First-principles data

At the r²SCAN level, Ta4Mo3 (I4/mmm) (-2% uniaxial strain along [100]) shows a volume of 17 Å³ per atom.

At the r²SCAN level, HgCd3Se4 (P-43m) shows a rms displacement along one axis (Se, 0 K) of 4.6 pm, a rms displacement along one axis (Se, 300 K) of 13.1 pm, a rms displacement along one axis (Cd, 0 K) of 4.8 pm, a rms displacement along one axis (Cd, 300 K) of 15.0 pm, a rms displacement along one axis (Hg, 0 K) of 4.8 pm and a rms displacement along one axis (Hg, 300 K) of 18.2 pm.